First-principles data

formula  space group  theory  result
Li2SrZrF8  I-4  DFT (r2SCAN)  unit cell volume 292.3 Å³; number of atoms in the cell 24
trigonal MoN2Nb3  No. 156  hybrid DFT (HSE06)  unit cell volume 78.73 Å³; number of atoms in the cell 6
Ba3Ta2O8  R-3m  DFT (r2SCAN)  unit cell volume (hexagonal axes, Z = 3) 681.7 Å³; volume per atom 17.48 Å³
rhombohedral CaPt8Sc3  No. 160  DFT (r2SCAN)  unit cell volume (hexagonal axes, 36 atoms) 636.5 Å³
thortveitite-type Ge2In2O7  No. 12  SevenNet-l3i5+D3(BJ) (machine-learned potential)  unit cell volume (Z = 2) 291.8 Å³; volume per atom 13.26 Å³
monoclinic Nb2Se6Sr  No. 12  DFT-PBEsol  unit cell volume (Z = 2) 511.1 Å³
orthorhombic LiP3Si2  No. 44  DFT-PBEsol  unit cell volume 225.4 Å³; number of formula units Z 2
monoclinic CuC4N2H4Cl2  No. 12  r2SCAN+D3(BJ)  unit cell volume 293.4 Å³; number of formula units Z 2; volume per atom 11.29 Å³
trigonal Cd7HgS8  No. 156  DFT (r2SCAN)  unit cell volume 407.7 Å³; number of formula units Z 1; volume per atom 25.48 Å³
tetragonal MgSe  No. 136  DFT (LDA)  unit cell volume 211.2 Å³; number of atoms in the cell 8; volume per atom 26.40 Å³
monoclinic Al2Cu2HgTe10Zn5  No. 5  r2SCAN+rVV10  unit cell volume 1135 Å³; number of formula units Z 2
tetragonal BrCs2I  No. 123  PBE+D4  unit cell volume 181.2 Å³; number of formula units Z 1